{"compound": "Al9Fe2", "space_group": "No. 14", "method": "DFT-r2SCAN", "phonon entropy Sph(50 K) [J/(mol K)]": 13, "phonon entropy Sph(100 K) [J/(mol K)]": 63, "phonon entropy Sph(200 K) [J/(mol K)]": 177, "phonon entropy Sph(298 K) [J/(mol K)]": 267, "phonon entropy Sph(600 K) [J/(mol K)]": 447, "phonon entropy Sph(1000 K) [J/(mol K)]": 584}
{"compound": "hexagonal diamond Si", "space_group": "P63/mmc", "observed": "Si (diamond, Fd-3m): standard entropy 18.8 J/(mol K) (298 K)", "method": "DFT-r2SCAN", "phonon entropy Sph(50 K) [J/(mol K)]": 0.7, "phonon entropy Sph(100 K) [J/(mol K)]": 3.8, "phonon entropy Sph(200 K) [J/(mol K)]": 11.7, "phonon entropy Sph(298 K) [J/(mol K)]": 18.8, "phonon entropy Sph(600 K) [J/(mol K)]": 34.1, "phonon entropy Sph(1000 K) [J/(mol K)]": 46.3}
{"compound": "monoclinic FeLi2SiO4", "space_group": "No. 14", "method": "r²SCAN+U", "phonon entropy Sph(50 K) [J/(mol K)]": 5.6, "phonon entropy Sph(100 K) [J/(mol K)]": 24.0, "phonon entropy Sph(200 K) [J/(mol K)]": 72.8, "phonon entropy Sph(298 K) [J/(mol K)]": 120.0, "phonon entropy Sph(600 K) [J/(mol K)]": 232.0, "phonon entropy Sph(1000 K) [J/(mol K)]": 326.4}
{"compound": "SnIn2CdAs4", "space_group": "No. 121", "method": "r²SCAN+rVV10", "phonon entropy Sph(50 K) [J/(mol K)]": 52.0, "phonon entropy Sph(100 K) [J/(mol K)]": 125.6, "phonon entropy Sph(200 K) [J/(mol K)]": 237.6, "phonon entropy Sph(298 K) [J/(mol K)]": 311.2, "phonon entropy Sph(600 K) [J/(mol K)]": 447.2, "phonon entropy Sph(1000 K) [J/(mol K)]": 548.0}
{"compound": "Mg2B24C", "space_group": "P-4n2", "method": "DFT-r2SCAN", "phonon entropy Sph(50 K) [J/(mol K)]": 3, "phonon entropy Sph(100 K) [J/(mol K)]": 16, "phonon entropy Sph(200 K) [J/(mol K)]": 78, "phonon entropy Sph(298 K) [J/(mol K)]": 170, "phonon entropy Sph(600 K) [J/(mol K)]": 470, "phonon entropy Sph(1000 K) [J/(mol K)]": 767}
{"compound": "Al2CaC2", "space_group": "No. 164", "method": "DFT-r2SCAN", "phonon entropy Sph(50 K) [J/(mol K)]": 1.5, "phonon entropy Sph(100 K) [J/(mol K)]": 10.5, "phonon entropy Sph(200 K) [J/(mol K)]": 41.5, "phonon entropy Sph(298 K) [J/(mol K)]": 72.5, "phonon entropy Sph(600 K) [J/(mol K)]": 145.0, "phonon entropy Sph(1000 K) [J/(mol K)]": 205.0}
{"compound": "AlBiCl6", "space_group": "No. 14", "method": "r²SCAN+rVV10", "phonon entropy Sph(50 K) [J/(mol K)]": 55.2, "phonon entropy Sph(100 K) [J/(mol K)]": 126.4, "phonon entropy Sph(200 K) [J/(mol K)]": 229.6, "phonon entropy Sph(298 K) [J/(mol K)]": 300.0, "phonon entropy Sph(600 K) [J/(mol K)]": 432.0, "phonon entropy Sph(1000 K) [J/(mol K)]": 532.8}
{"compound": "Mn2CoSr4O9", "space_group": "No. 1", "method": "r²SCAN+U", "phonon entropy Sph(50 K) [J/(mol K)]": 26, "phonon entropy Sph(100 K) [J/(mol K)]": 96, "phonon entropy Sph(200 K) [J/(mol K)]": 238, "phonon entropy Sph(298 K) [J/(mol K)]": 355, "phonon entropy Sph(600 K) [J/(mol K)]": 602, "phonon entropy Sph(1000 K) [J/(mol K)]": 797}
{"compound": "SnBaS2", "space_group": "No. 6", "method": "r²SCAN+rVV10", "phonon entropy Sph(50 K) [J/(mol K)]": 22.8, "phonon entropy Sph(100 K) [J/(mol K)]": 59.6, "phonon entropy Sph(200 K) [J/(mol K)]": 115.6, "phonon entropy Sph(298 K) [J/(mol K)]": 152.4, "phonon entropy Sph(600 K) [J/(mol K)]": 220.0, "phonon entropy Sph(1000 K) [J/(mol K)]": 270.8}
{"compound": "Ag2O5S", "space_group": "No. 12", "method": "DFT-r2SCAN", "phonon entropy Sph(50 K) [J/(mol K)]": 29.6, "phonon entropy Sph(100 K) [J/(mol K)]": 72.8, "phonon entropy Sph(200 K) [J/(mol K)]": 140.8, "phonon entropy Sph(298 K) [J/(mol K)]": 193.6, "phonon entropy Sph(600 K) [J/(mol K)]": 308.0, "phonon entropy Sph(1000 K) [J/(mol K)]": 402.4}
{"compound": "Sr3Y(BO3)3", "space_group": "R-3", "method": "DFT-r2SCAN", "phonon entropy Sph(50 K) [J/(mol K)]": 26, "phonon entropy Sph(100 K) [J/(mol K)]": 94, "phonon entropy Sph(200 K) [J/(mol K)]": 221, "phonon entropy Sph(298 K) [J/(mol K)]": 322, "phonon entropy Sph(600 K) [J/(mol K)]": 539, "phonon entropy Sph(1000 K) [J/(mol K)]": 725}
{"compound": "V4Zr9S", "space_group": "No. 63", "method": "DFT-r2SCAN", "phonon entropy Sph(50 K) [J/(mol K)]": 53, "phonon entropy Sph(100 K) [J/(mol K)]": 175, "phonon entropy Sph(200 K) [J/(mol K)]": 370, "phonon entropy Sph(298 K) [J/(mol K)]": 500, "phonon entropy Sph(600 K) [J/(mol K)]": 738, "phonon entropy Sph(1000 K) [J/(mol K)]": 914}
{"compound": "Heusler YPd2Pb", "space_group": "Fm-3m", "method": "DFT-r2SCAN", "phonon entropy Sph(50 K) [J/(mol K)]": 44.8, "phonon entropy Sph(100 K) [J/(mol K)]": 96.0, "phonon entropy Sph(200 K) [J/(mol K)]": 159.6, "phonon entropy Sph(298 K) [J/(mol K)]": 198.4, "phonon entropy Sph(600 K) [J/(mol K)]": 267.2, "phonon entropy Sph(1000 K) [J/(mol K)]": 318.0}
{"compound": "Ta2O5", "space_group": "No. 55", "observed": "Ta2O5 (phase not stated): standard entropy 142 J/(mol K) (298 K)", "method": "DFT-r2SCAN", "phonon entropy Sph(50 K) [J/(mol K)]": 16.1, "phonon entropy Sph(100 K) [J/(mol K)]": 45.5, "phonon entropy Sph(200 K) [J/(mol K)]": 103.6, "phonon entropy Sph(298 K) [J/(mol K)]": 151.2, "phonon entropy Sph(600 K) [J/(mol K)]": 253.4, "phonon entropy Sph(1000 K) [J/(mol K)]": 337.4}
{"compound": "Pd3Cu", "space_group": "Pm-3m", "method": "DFT-r2SCAN", "phonon entropy Sph(50 K) [J/(mol K)]": 13.2, "phonon entropy Sph(100 K) [J/(mol K)]": 47.6, "phonon entropy Sph(200 K) [J/(mol K)]": 104.0, "phonon entropy Sph(298 K) [J/(mol K)]": 140.8, "phonon entropy Sph(600 K) [J/(mol K)]": 208.8, "phonon entropy Sph(1000 K) [J/(mol K)]": 259.6}
{"compound": "InAgGeSe4", "space_group": "No. 82", "method": "r²SCAN+rVV10", "phonon entropy Sph(50 K) [J/(mol K)]": 53.9, "phonon entropy Sph(100 K) [J/(mol K)]": 121.8, "phonon entropy Sph(200 K) [J/(mol K)]": 219.8, "phonon entropy Sph(298 K) [J/(mol K)]": 284.9, "phonon entropy Sph(600 K) [J/(mol K)]": 403.9, "phonon entropy Sph(1000 K) [J/(mol K)]": 492.1}